CrCu2ZnN (P4/mmm) | SevenNet-0 (machine-learned potential) | shear modulus (Hill average) 29.73 GPa | Young's modulus (Hill average) 83.60 GPa | elastic constant C11 213.2 GPa | elastic constant C12 105.8 GPa | elastic constant C13 109.6 GPa | elastic constant C33 268.9 GPa
ZrTi2Sn2S10 (C2/m), 2D form, layer count 2 | r²SCAN+D3(BJ) | mean distance to the nearest neighbour 2.462 Å | height between the outermost atoms 8.913 Å | mean spacing of the layers 5.880 Å